DFT results

Within r2SCAN, orthorhombic LaY3Pt2 (Pmc21, No. 26) is found to have an imaginary part of the dielectric constant due to interband transitions at 0.5 eV of 85, an imaginary part of the dielectric constant due to interband transitions at 0.75 eV of 41, an imaginary part of the dielectric constant due to interband transitions at 1 eV of 22, an imaginary part of the dielectric constant due to interband transitions at 1.25 eV of 17, an imaginary part of the dielectric constant due to interband transitions at 1.5 eV of 20 and an imaginary part of the dielectric constant due to interband transitions at 2 eV of 18.
Within r2SCAN, tetragonal Ba2MgZn4Si3 (P-4m2, No. 115) is found to have an imaginary part of the dielectric constant due to interband transitions at 3 eV of 18 and an imaginary part of the dielectric constant due to interband transitions at 5 eV of 6.4.
BaPtAuIn (R3m) was studied in r2SCAN, where its imaginary part of the dielectric constant due to interband transitions at 3 eV equals 6.9 and its imaginary part of the dielectric constant due to interband transitions at 5 eV equals 5.2.
tetragonal W2Rh3Zn (P4/mmm, No. 123) was studied in r2SCAN, where its imaginary part of the dielectric constant due to interband transitions at 0.5 eV equals 42, its imaginary part of the dielectric constant due to interband transitions at 0.75 eV equals 34, its imaginary part of the dielectric constant due to interband transitions at 1 eV equals 27, its imaginary part of the dielectric constant due to interband transitions at 1.25 eV equals 31, its imaginary part of the dielectric constant due to interband transitions at 1.5 eV equals 32 and its imaginary part of the dielectric constant due to interband transitions at 2 eV equals 31.
orthorhombic Ca3Au2Bi2 (Cmmm, No. 65) was studied in r2SCAN+rVV10, where its imaginary part of the dielectric constant due to interband transitions at 3 eV equals 10 and its imaginary part of the dielectric constant due to interband transitions at 5 eV equals 5.8.
HfZr4Cu (P4/mmm) was studied in r2SCAN, where its imaginary part of the dielectric constant due to interband transitions at 0.5 eV equals 91, its imaginary part of the dielectric constant due to interband transitions at 0.75 eV equals 72, its imaginary part of the dielectric constant due to interband transitions at 1 eV equals 45, its imaginary part of the dielectric constant due to interband transitions at 1.25 eV equals 34, its imaginary part of the dielectric constant due to interband transitions at 1.5 eV equals 31 and its imaginary part of the dielectric constant due to interband transitions at 2 eV equals 18.
cubic ZrIr2Zn (Fm-3m, No. 225) was studied in r2SCAN, where its imaginary part of the dielectric constant due to interband transitions at 3 eV equals 17 and its imaginary part of the dielectric constant due to interband transitions at 5 eV equals 14.
tetragonal Ca2CuAu7 (P-4m2, No. 115) was studied in r2SCAN, where its imaginary part of the dielectric constant due to interband transitions at 3 eV equals 9.6 and its imaginary part of the dielectric constant due to interband transitions at 5 eV equals 5.6.
Rh2FeAl (Fm-3m) was studied in r2SCAN, where its imaginary part of the dielectric constant due to interband transitions at 0.5 eV equals 8.3, its imaginary part of the dielectric constant due to interband transitions at 0.75 eV equals 14, its imaginary part of the dielectric constant due to interband transitions at 1 eV equals 15, its imaginary part of the dielectric constant due to interband transitions at 1.25 eV equals 15, its imaginary part of the dielectric constant due to interband transitions at 1.5 eV equals 20 and its imaginary part of the dielectric constant due to interband transitions at 2 eV equals 24.
hexagonal SrPt3Bi3 (P63/m, No. 176) was studied in r2SCAN+rVV10, where its imaginary part of the dielectric constant due to interband transitions at 0.5 eV equals 74, its imaginary part of the dielectric constant due to interband transitions at 0.75 eV equals 41, its imaginary part of the dielectric constant due to interband transitions at 1 eV equals 24, its imaginary part of the dielectric constant due to interband transitions at 1.25 eV equals 18, its imaginary part of the dielectric constant due to interband transitions at 1.5 eV equals 16 and its imaginary part of the dielectric constant due to interband transitions at 2 eV equals 18.
Within r2SCAN, TbCu4In (F-43m) is found to have an imaginary part of the dielectric constant due to interband transitions at 0.5 eV of 0.05, an imaginary part of the dielectric constant due to interband transitions at 0.75 eV of 5.7, an imaginary part of the dielectric constant due to interband transitions at 1 eV of 37, an imaginary part of the dielectric constant due to interband transitions at 1.25 eV of 58, an imaginary part of the dielectric constant due to interband transitions at 1.5 eV of 86 and an imaginary part of the dielectric constant due to interband transitions at 2 eV of 35.
Within r2SCAN, orthorhombic Hf3RhO (Cmcm, No. 63) is found to have an imaginary part of the dielectric constant due to interband transitions at 0.5 eV of 48, an imaginary part of the dielectric constant due to interband transitions at 0.75 eV of 39, an imaginary part of the dielectric constant due to interband transitions at 1 eV of 36, an imaginary part of the dielectric constant due to interband transitions at 1.25 eV of 25, an imaginary part of the dielectric constant due to interband transitions at 1.5 eV of 25 and an imaginary part of the dielectric constant due to interband transitions at 2 eV of 17.
Mg2GaGe (Amm2) was studied in r2SCAN, where its imaginary part of the dielectric constant due to interband transitions at 3 eV equals 34 and its imaginary part of the dielectric constant due to interband transitions at 5 eV equals 5.8.
Within r2SCAN, Sr2Ir4Sn3Bi (P-4m2) is found to have an imaginary part of the dielectric constant due to interband transitions at 0.5 eV of 58, an imaginary part of the dielectric constant due to interband transitions at 0.75 eV of 43, an imaginary part of the dielectric constant due to interband transitions at 1 eV of 38, an imaginary part of the dielectric constant due to interband transitions at 1.25 eV of 36, an imaginary part of the dielectric constant due to interband transitions at 1.5 eV of 29 and an imaginary part of the dielectric constant due to interband transitions at 2 eV of 13.
Within r2SCAN, rhombohedral BaSr2Pd9 (R-3m, No. 166) is found to have an imaginary part of the dielectric constant due to interband transitions at 0.5 eV of 47, an imaginary part of the dielectric constant due to interband transitions at 0.75 eV of 32, an imaginary part of the dielectric constant due to interband transitions at 1 eV of 33, an imaginary part of the dielectric constant due to interband transitions at 1.25 eV of 29, an imaginary part of the dielectric constant due to interband transitions at 1.5 eV of 23 and an imaginary part of the dielectric constant due to interband transitions at 2 eV of 20.
Within r2SCAN, orthorhombic HfCuGa2 (Cmcm, No. 63) is found to have an imaginary part of the dielectric constant due to interband transitions at 3 eV of 18 and an imaginary part of the dielectric constant due to interband transitions at 5 eV of 14.